Computed values

According to r²SCAN+rVV10, BiCuTiO4 [Aem2, No. 39] has a volume of 13 Å³ per atom.